Simulation summary

r²SCAN+rVV10 gives SrSnS2 (P21/c) an E above hull of 0.0 meV atom⁻¹, an E_coh of 4.40 eV atom⁻¹, a density of 4.32 g/cm^3 and a heat of formation with spin-orbit effects included of -1.508 eV atom⁻¹.
r2SCAN meta-GGA gives VIrSn (F-43m) a C11 of 257 GPa, a C12 of 142 GPa and a C44 of 57.0 GPa.
r²SCAN+U+rVV10 gives CoSiF6·6H2O (P-1) an average on-site plus induced spin moment μs per Co of 3 μB.
r2SCAN meta-GGA gives a Ti/4H-SiC(0001) Schottky junction an energy per unit interface area of -2.19 J m-2.